Crystal; Symmetry; Functional; Remark; Magnetic moment per formula unit [μB]
NbVTe3; P3m1; r2SCAN+rVV10; the magnetic order is undecided; 0.00